Within PBE, zinc-blende ZnSe in F-43m, No. 216 is found to have a unit-cell volume of 188.8 Å³, a number of formula units Z of 4 and a volume per atom of 23.60 Å³. Ca3CuSr in Cmcm, No. 63 was studied in r2SCAN, where its unit-cell volume (Z = 4) equals 757.8 Å³. CsEuTe2 in P63/mmc was studied in PBEsol, where its unit-cell volume (8 atoms) equals 319.6 Å³. BeCd5Se4Te2 in P3m1, No. 156 was studied in SOGGA, where its unit-cell volume equals 335.5 Å³ and its number of formula units Z equals 1. Within PET-OMat-S (machine-learned potential), Rh2TaTi in P4/mmm, No. 123 is found to have a unit-cell volume (Z = 1) of 62.85 Å³ and a volume per atom of 15.71 Å³. MnO3Pb in R-3, No. 148 was studied in MACE-MPA-0 (machine-learned potential), where its unit-cell volume (hexagonal axes) equals 506.8 Å³ and its number of atoms in the cell equals 30. Cs2S2TeTi in C2/m, No. 12 was studied in r2SCAN, where its unit-cell volume equals 948.5 Å³ and its number of atoms in the cell equals 24. AuBiMg in P6_3/mmc, No. 194 was studied in PBEsol, where its unit-cell volume equals 134.7 Å³, its number of atoms in the cell equals 6 and its volume per atom equals 22.45 Å³. Within r2SCAN, Co2ScSn in P4/mmm, No. 123 is found to have a unit-cell volume of 59.88 Å³ and a number of formula units Z of 1. Br3ClCs2I2Sn in Fmm2, No. 42 was studied in HSE06, where its unit-cell volume equals 1474 Å³ and its number of formula units Z equals 4. AuO2Ra in C2/m, No. 12 was studied in r2SCAN, where its unit-cell volume (16 atoms) equals 307.8 Å³ and its volume per atom equals 19.24 Å³. AsSSb3Sc5 in Imm2, No. 44 was studied in MACE-MPA-0 (machine-learned potential), where its unit-cell volume (20 atoms) equals 462.5 Å³ and its volume per atom equals 23.13 Å³. Within PBEsol, Al2GaP3 in I-4m2, No. 119 is found to have a unit-cell volume of 244.2 Å³, a number of atoms in the cell of 12 and a volume per atom of 20.35 Å³. NbO8Zr3 in P-4m2, No. 115 was studied in SevenNet-0 (machine-learned potential), where its unit-cell volume (Z = 1) equals 139.1 Å³. Ge2Hf3N8Si in Pm, No. 6 was studied in PBEsol, where its unit-cell volume (Z = 1) equals 198.1 Å³ and its volume per atom equals 14.15 Å³. Within PBEsol, Mo2NiCuAl6 in Amm2 is found to have a unit-cell volume (Z = 2) of 280.0 Å³. Within r2SCAN, HgNa2Te2 in P2_1/m, No. 11 is found to have a unit-cell volume of 286.5 Å³ and a number of atoms in the cell of 10. Within PBEsol, Al5SrZn2 in Immm, No. 71 is found to have a unit-cell volume of 301.8 Å³, a number of atoms in the cell of 16 and a volume per atom of 18.86 Å³. Within PBEsol, V2SeTe in C2/m is found to have a unit-cell volume (16 atoms) of 288.6 Å³. Within r2SCAN, NbWMoSi6 in Fmm2 is found to have a unit-cell volume (36 atoms) of 496.0 Å³. Within vdW-DF2, CdMgS2 in I4_1/amd, No. 141 is found to have a unit-cell volume of 332.2 Å³, a number of formula units Z of 4 and a volume per atom of 20.76 Å³. Within PBEsol, AlIn3NSb3 in P3m1, No. 156 is found to have a unit-cell volume (Z = 1) of 224.3 Å³. Mg2N4SiSn in I-42m, No. 121 was studied in PBEsol, where its unit-cell volume equals 193.5 Å³ and its number of formula units Z equals 2. Within PBE+D3(BJ), SnPtSe4 in P2/m is found to have a unit-cell volume (6 atoms) of 134.4 Å³. tantalum disulphide (TaS2) in Fmm2, No. 42 was studied in rVV10, where its unit-cell volume equals 242.6 Å³ and its number of formula units Z equals 4. Ca7N2Sb3 in I4/mmm, No. 139 was studied in r²SCAN+rVV10, where its unit-cell volume (24 atoms) equals 586.8 Å³. Within HSE06, CaPdAl2Ge in I4mm is found to have a unit-cell volume of 190.2 Å³, a number of atoms in the cell of 10 and a volume per atom of 19.02 Å³. Within r2SCAN, Ge6Se5 in C2/m is found to have a unit-cell volume of 499.2 Å³ and a number of formula units Z of 2. Within LDA, TiIrRuSn in I-4m2 is found to have a unit-cell volume (Z = 2) of 121.5 Å³. Within mBEEF, Cl4CsOV in C2, No. 5 is found to have a unit-cell volume (Z = 2) of 409.2 Å³. ThAg2 in P6/mmm was studied in r2SCAN, where its unit-cell volume (Z = 1) equals 68.62 Å³. titanium(IV) oxide (TiO2) in Pnma, No. 62 was studied in Buckingham (force field), where its unit-cell volume (Z = 4) equals 205.3 Å³.